Calculated properties

Calculations on triclinic C14H12O4 in P-1 with HSE06 yield a calculated direct band gap of 3.44 eV and a calculated fundamental gap including spin–orbit effects of 3.44 eV. Calculations on the (010) face of CrB-type scandium monosilicide (Sc-terminated, with Si beneath) with r2SCAN yield a specific surface energy of 1.21 J m-2.